First-principles data

formula; space group; case; method; result
NbTi2CN2; I4mm; on the lattice of Hf2NbCN2; SCAN; electronic density of states near the Fermi level (within about 0.2 eV) 0.373 states/eV per atom
zinc platinocyanide; P4_2/mcm; -; DFT-r2SCAN; total (electronic + ionic) dielectric constant 3.4